Computed values

compound & space group & method & κ_lat (a axis, 300 K, HSE06 BTE) [W m⁻¹ K⁻¹] & b-axis lattice thermal conductivity at 300 K (HSE06, phonon BTE) [W m⁻¹ K⁻¹] & BTE-predicted c-direction phonon thermal conductivity κph at 300 K in HSE06 [W m⁻¹ K⁻¹] & mean free path above which phonons carry half of the heat at 300 K (Boltzmann transport, HSE06) [nm] & average isotopically pure lattice thermal conductivity at 300 K (BTE, HSE06) [W m⁻¹ K⁻¹] & 4ph share of the total scattering rate of heat-carrying phonons at 300 K (HSE06 phonon BTE) [%] \\
\hline
Sr2Ge3O8 & P63mc & HSE06 & 3.61 & 3.61 & 3.70 & 28.5 & 3.67 & 2.5 \\